DFT results

Calculations on hole-type charge carriers in CuYCaTe2Se (space group Cmcm) with r2SCAN+SOC (remark: The undoped crystal's own electrons and holes change the coefficient by 10 μV/K or more up to 10¹⁹ per cm³ at 900 K, and the second set's often at heavier doping and lower temperature too. Those values hang on the gap, and on giving electrons and holes the same relaxation time. r2SCAN usually makes a gap too narrow. HSE06 gives these bands a gap of 1.01 eV) yield a maximum power factor per unit relaxation time (PF/τ) for Seebeck magnitudes ≥ 100 μV/K at 300 K of 3.1 ×10¹⁰ W/(m K² s).
Calculations on the F_O–Si_Hf center in ordered Hf0.5Zr0.5O2 (space group Pc) (chemically ordered alloy) with r2SCAN (remark: some electrons of F_O–Si_Hf(-2) may be the host's own; some electrons of Si_Hf(-2) may be the host's own) yield an E_bind (F_O (q = 0) + Si_Hf (q = -2) -> (F_O-Si_Hf) (q = -2), isolated defects minus complex) of 0.88 eV.
With r2SCAN+rVV10, we obtain for CuK3Se2 (space group R-3c) an energy above the ground-state hull of 8 meV atom⁻¹, a cohesive energy of 3.09 eV atom⁻¹ and a crystallographic density D_x of 2.83 g/cm3.
Calculations on Sr3Rh4As4 (space group Pmmm) with r2SCAN yield an ε_2 at 3 eV excluding the intraband (Drude) term of 7.8 and an ε_2 at 5 eV excluding the intraband (Drude) term of 5.7.